isotropic Eliashberg theory in PBEsol predicts that SrHg (Pm-3m) has a superconducting temperature by isotropic Eliashberg theory of 0.0 K.
isotropic Eliashberg theory in PBEsol predicts that B2 ZrRu (Pm-3m) has a superconducting temperature by isotropic Eliashberg theory of 0.0 K.
isotropic Eliashberg theory in PBEsol gives Au<sub>5</sub>Cd (#155) a superconducting temperature by isotropic Eliashberg theory of 0.0 K.
isotropic Eliashberg theory in PBEsol predicts that PdPt<sub>2</sub> (#194) has a superconducting temperature by isotropic Eliashberg theory of 0.5 K.
isotropic Eliashberg theory in PBEsol gives Mo2AlB (P63/mmc) a superconducting temperature by isotropic Eliashberg theory of 0.2 K.
isotropic Eliashberg theory in PBEsol gives ordered Ta<sub>0.5</sub>Nb<sub>0.5</sub>B<sub>2</sub> (#191) a superconducting temperature by isotropic Eliashberg theory of 9.4 K.
isotropic Eliashberg theory in r2SCAN gives ThIr<sub>2</sub>Ge<sub>2</sub> (#129) a superconducting temperature by isotropic Eliashberg theory of 5.1 K.
isotropic Eliashberg theory in PBEsol predicts that YRh<sub>6</sub>Si<sub>3</sub>B (#187) has a superconducting temperature by isotropic Eliashberg theory of 0.0 K.
isotropic Eliashberg theory in PBEsol predicts that Nb3ReOs2 (P-3m1) has a superconducting temperature by isotropic Eliashberg theory of 15.5 K.
isotropic Eliashberg theory in r2SCAN gives Ti6In2H (P-3m1) a superconducting temperature by isotropic Eliashberg theory of 2.5 K.
isotropic Eliashberg theory in PBEsol gives Th2TlSb (R-3m) a superconducting temperature by isotropic Eliashberg theory of 0.0 K.
isotropic Eliashberg theory in PBEsol gives La<sub>3</sub>Y<sub>2</sub>C (#194) a superconducting temperature by isotropic Eliashberg theory of 3.3 K.
isotropic Eliashberg theory in PBEsol predicts that LuRhH3 (Pm-3m) has a superconducting temperature by isotropic Eliashberg theory of 5.0 K.
isotropic Eliashberg theory in PBEsol predicts that Nb<sub>2</sub>MoOs (#225) has a superconducting temperature by isotropic Eliashberg theory of 0.0 K.
isotropic Eliashberg theory in PBEsol gives TiAs (#225) a superconducting temperature by isotropic Eliashberg theory of 5.3 K.
isotropic Eliashberg theory in PBEsol gives RhCuZn<sub>2</sub> (#139) a superconducting temperature by isotropic Eliashberg theory of 0.0 K.